crystal & symmetry & method & result \\
\hline
As$_{2}$Te$_{3}$ & R3c, rhombohedral & r2SCAN+rVV10 & volume of the conventional unit cell (hexagonal axes, Z = 6) 1014 Å³ \\
CdZn$_{3}$SeTe$_{3}$ & R3m, rhombohedral & Stillinger-Weber (force field) & unit cell volume (hexagonal axes, 24 atoms) 677.2 Å³ \\
La$_{2}$ScZr$_{4}$S$_{10}$ & Cm, monoclinic & r²SCAN & unit cell volume 719.4 Å³; number of formula units Z 2 \\
AcPt$_{2}$Ge & Cmcm, orthorhombic & r²SCAN & unit-cell volume (Z = 4) 349.8 Å³; volume per atom 21.86 Å³ \\
TaSiTe & P4/nmm & r2SCAN+rVV10 & volume of the conventional unit cell (Z = 2) 125.9 Å³ \\
CoPb$_{2}$I$_{6}$ & C2/m, monoclinic & r2SCAN+rVV10 & volume of the unit cell (Z = 2) 706.0 Å³; volume per atom 39.22 Å³ \\
VSnS$_{3}$Te & P3m1, trigonal & r2SCAN+rVV10 & cell volume V 132.8 Å³; number of formula units Z 1; volume per atom 22.13 Å³ \\
CdZn$_{3}$S$_{4}$ & P$\bar{4}$3m, cubic & r2SCAN+rVV10 & unit cell volume 165.4 Å³; number of formula units Z 1 \\
CsCl-type LuAu & - & GGA-PBE & cell volume V 44.24 Å³; number of formula units Z 1; volume per atom 22.12 Å³ \\
Bi2In2Ga3SnO11 & P3m1 & r²SCAN & unit cell volume (19 atoms) 253.1 Å³; volume per atom 13.32 Å³ \\
Ba$_{6}$AuGa$_{2}$N & P2$_{1}$/c, monoclinic & r²SCAN & unit cell volume 762.6 Å³; number of formula units Z 2; volume per atom 38.13 Å³ \\
Mg$_{4}$Hg$_{2}$Se$_{4}$TeS & Cm, monoclinic & PET-MAD-S 1.6 (machine-learned potential) & cell volume V 668.7 Å³; number of atoms in the cell 24; volume per atom 27.86 Å³ \\